formula & symmetry & functional & result \\
\hline
Cs3AsO4 & Imm2 & BEEF-vdW & unit cell volume 413.3 Å³; number of atoms in the cell 16; volume per atom 25.83 Å³ \\
MgCsRbBrCl3 & I4mm & GGA-PBEsol & unit cell volume (14 atoms) 427.9 Å³ \\
cesium barium bromide (CsBaBr3) & R-3c & r2SCAN+rVV10 & unit cell volume (hexagonal axes) 1349 Å³; number of formula units Z 6 \\
Pd2AgZn2 & P4/mbm & r²SCAN & conventional cell volume (Z = 2) 150.7 Å³ \\
lithium beryllium oxide (Li2BeO2) & P4_2/nmc & r²SCAN & unit-cell volume (Z = 2) 74.40 Å³; volume per atom 7.440 Å³ \\
Pd4Ba2Sb2Se & P-3m1 & r²SCAN & cell volume 226.6 Å³; number of formula units Z 1 \\
B2 FeCo & Pm-3m & EAM (force field) & cell volume V (2 atoms) 22.75 Å³ \\
rutile GeO2 & P42/mnm & GGA-PBEsol & unit-cell volume (Z = 2) 56.91 Å³ \\
intermetallic CoPt4Cu3 & P3m1 & PET-OMat-S (machine-learned potential) & unit-cell volume (Z = 1) 111.0 Å³ \\
Hg2V3F12 & C2/m & r2SCAN+U & unit cell volume (Z = 2) 869.7 Å³ \\
promethium protactinium selenide (PmPaSe4) & C2/m & r2SCAN+rVV10 & unit cell volume 373.3 Å³; number of atoms in the cell 12 \\
thallium tin sulfide (Tl2SnS3) & C2/m & B3LYP & conventional cell volume (Z = 4) 778.6 Å³ \\
intermetallic Pt2MnGa & I4/mmm & GGA-PBE & volume of the unit cell (Z = 2) 119.0 Å³; volume per atom 14.87 Å³ \\
NbPbS2 & P63/mmc & GGA-PBEsol & volume of the unit cell 170.0 Å³; number of formula units Z 2 \\
calcium magnesium sulfide (CaMgS2) & Cmcm & r²SCAN & volume of the conventional unit cell (Z = 4) 356.5 Å³ \\
intermetallic PdPt4Ag4 & I4/mmm & MACE-MPA-0 (machine-learned potential) & unit cell volume 295.3 Å³; number of atoms in the cell 18 \\
YTa2N4 & Cmcm & r²SCAN & unit cell volume 326.8 Å³; number of atoms in the cell 28 \\
potassium lithium sulfide (KLiS) & P4/nmm & GGA-PBE & volume of the conventional unit cell 131.7 Å³; number of formula units Z 2; volume per atom 21.95 Å³ \\
WP (tungsten monophosphide) & I4_1md & PET-OMAD-S (machine-learned potential) & unit-cell volume 114.3 Å³; number of atoms in the cell 8 \\
intermetallic Ca5CuGa4 & P4/mmm & r²SCAN & unit-cell volume (Z = 1) 238.5 Å³; volume per atom 23.85 Å³ \\
Ba2Mg3Si & R-3m & HSE06 & unit-cell volume (hexagonal axes, 18 atoms) 532.5 Å³; volume per atom 29.59 Å³ \\
intermetallic BaSn5 & P6/mmm & r2SCANh & volume of the conventional unit cell (Z = 1) 179.6 Å³ \\
barium strontium chloride (Ba2SrCl6) & P-62m & r2SCAN+rVV10 & volume of the unit cell (9 atoms) 245.8 Å³; volume per atom 27.31 Å³ \\
GeSc2Te4 & Cmme & LDA & unit cell volume 764.3 Å³; number of atoms in the cell 28 \\